Simulation summary

r2SCAN+U gives Ba2UF8 (I4/mmm, #139) an E_hull of 48 meV atom⁻¹ and a ρ of 4.96 g cm⁻³.